Computed values

Pt₃Ag in R3̄m
functional: DFT (PBEsol)
unit cell volume (hexagonal axes): 183.9 Å³
number of atoms in the cell: 12

In₃₁MoTe₁₆S₃₂ in Cm
functional: r²SCAN+rVV10
cell volume: 4914 Å³
number of formula units Z: 2

CoPt₄Ni₄ in I4/mmm
functional: DFT (PBEsol)
volume of the conventional unit cell: 228.7 Å³
number of atoms in the cell: 18
volume per atom: 12.70 Å³

KLiNb₂O₆ in R32
functional: DFT (PBEsol)
cell volume (hexagonal axes): 357.1 Å³
number of formula units Z: 3

SrRh₃C in Pm3̄m
functional: DFT (r2SCAN)
unit-cell volume (5 atoms): 74.60 Å³

Ta₃W₂V in P4/mmm
functional: DFT (r2SCAN)
cell volume: 98.80 Å³
number of atoms in the cell: 6

KGe3P3 in Pmc21
functional: DFT-LDA
volume of the conventional unit cell (14 atoms): 335.8 Å³

Fe₂Pd in Cmmm
functional: vdW-DF2
unit cell volume: 171.3 Å³
number of atoms in the cell: 12

WSiC2 in P63/mmc
functional: DFT (r2SCAN)
volume of the conventional unit cell (Z = 2): 73.68 Å³

CaSiN₂ in Pbca
functional: vdW-DF3-opt2
cell volume: 771.2 Å³
number of atoms in the cell: 64

LuPdCd in P-62m
functional: DFT (PBE)
unit cell volume (9 atoms): 190.5 Å³

H-phase Ti₂AlC
functional: HISS+SOC
unit cell volume: 108.3 Å³
number of formula units Z: 2

IrMoO₅ in P2₁/c
functional: r²SCAN+rVV10
conventional cell volume: 633.4 Å³
number of atoms in the cell: 56

Ca₂BiTaO₆ in P4/mmm
functional: DFT (PBEsol)
unit cell volume (10 atoms): 148.7 Å³

Cs₂Zn₂Cl₃Br₃ in P6̄m2
functional: DFT (PBE)
cell volume V: 319.6 Å³
number of formula units Z: 1

BaCu₂(PO₄)₂·H₂O in P2₁2₁2₁
functional: DFT (r2SCAN)
volume of the conventional unit cell (64 atoms): 736.0 Å³

PbSi₇C₈ in P3m1
functional: DFT (PBEsol)
volume of the unit cell: 178.8 Å³
number of formula units Z: 1
volume per atom: 11.18 Å³

pyrite-type RuTe₂
functional: DFT (PBE)
unit-cell volume: 270.2 Å³
number of formula units Z: 4

Ca₂Hf₂GeCl₅ in Immm
functional: PET-OMat-S (machine-learned potential)
cell volume V: 478.6 Å³
number of formula units Z: 2

Nb₂Se in C2/m
functional: DFT (PBEsol)
cell volume V: 435.8 Å³
number of formula units Z: 8

La4NiPdN4 in Cmmm
functional: DFT (PBEsol)
unit-cell volume: 339.8 Å³
number of formula units Z: 2

OsIn₃₂As₇P₂₄ in P2
functional: r²SCAN+rVV10
conventional cell volume: 1674 Å³
number of atoms in the cell: 64

Ru₃Zn in I4/mmm
functional: DFT (r2SCAN)
conventional cell volume (8 atoms): 107.9 Å³
volume per atom: 13.49 Å³

FePb₂ in Fmmm
functional: hybrid DFT (HSE06)
unit cell volume: 568.6 Å³
number of atoms in the cell: 24